First-principles data

Q: What does r2SCAN+U give for Ba₂O₆PbPu (space group #225)?
A: The Js is 0.28 T.